formula  symmetry  theory  remark  result
Ga₂BiLaO₆  R3  HSE06  -  unit cell volume (hexagonal axes) 355.6 Å³; number of formula units Z 3; volume per atom 11.85 Å³
Ga₄SbBi₃  R3m  PBEsol  -  unit cell volume (hexagonal axes, Z = 3) 741.4 Å³
NbTaO₅  Cmcm  PBEsol  -  unit cell volume 522.9 Å³; number of formula units Z 4; volume per atom 18.68 Å³
InGe₂Sb  I-42d  r2SCAN  -  unit cell volume 466.4 Å³; number of formula units Z 4
Pd₂Si₃  P6₃/mmc  rev-vdW-DF2  -  unit cell volume (10 atoms) 161.1 Å³
Sm3CuGeS7  P63  r2SCAN  -  unit cell volume (Z = 2) 511.0 Å³; volume per atom 21.29 Å³
AlPdMg₂  F-43m  PBEsol  -  unit cell volume 262.2 Å³; number of formula units Z 4; volume per atom 16.39 Å³
AgInSiSe4  I-4  r²SCAN+rVV10  -  unit cell volume (Z = 2) 354.9 Å³
Ba2CrS2Br2  I4/mmm  r²SCAN+rVV10  -  unit cell volume (14 atoms) 392.0 Å³
Dy2Mn12P7  P-6  r²SCAN+rVV10  -  unit cell volume (21 atoms) 292.3 Å³
Hf4N2AsTe  P-6m2  SevenNet-l3i5 (machine-learned potential)  -  unit cell volume 129.4 Å³; number of atoms in the cell 8
Cu₇Pd₃  C2/m  r²SCAN+D3(BJ)  -  unit cell volume 246.1 Å³; number of formula units Z 2
MgSnSe₂  Pmc2₁  r2SCAN  -  unit cell volume (8 atoms) 258.0 Å³
CdGeTeO6  P312  SCAN  -  unit cell volume 107.7 Å³; number of atoms in the cell 9
BaBiO2Cl  I4mm  r2SCAN  -  unit cell volume (Z = 2) 217.9 Å³
Pb₂KCl₅  P2₁/c  PBE  it relaxed far from the starting structure  unit cell volume 938.2 Å³; number of formula units Z 4; volume per atom 29.32 Å³
NiLaB₄  Cmmm  r2SCAN  -  unit cell volume 262.8 Å³; number of atoms in the cell 24; volume per atom 10.95 Å³
PdHf  P4/nmm  SOGGA  -  unit cell volume (4 atoms) 70.01 Å³
Al₂Se₃  Cc  r²SCAN+rVV10  -  unit cell volume (20 atoms) 496.0 Å³
TiCuF₆  I4/m  PBEsol  -  unit cell volume 223.1 Å³; number of atoms in the cell 16
layered perovskite TiSr₂O₄  -  PET-OMat-S (machine-learned potential)  -  unit cell volume 195.3 Å³; number of atoms in the cell 14
Pt₂FeMg  P4/mmm  SevenNet-l3i5 (machine-learned potential)  doubtful: it relaxed to a cell whose proportions differ from the given one's by over 8%  unit cell volume 57.48 Å³; number of atoms in the cell 4
Ru₃Ta  Pm-3m  WC  -  unit cell volume 57.62 Å³; number of formula units Z 1; volume per atom 14.40 Å³
TlLuSe2  P-3m1  r²SCAN+rVV10  -  unit cell volume 111.0 Å³; number of formula units Z 1